{"formula": "C", "sg": "Fd-3m", "xc": "RPA@r2SCAN", "ΔE relative to C2/m [meV per atom]": -237.2}
{"formula": "monoclinic sodium metathioantimonite", "case": "relaxed from P-1", "xc": "PBEsol", "ΔE relative to C2/m [meV per atom]": -10.75}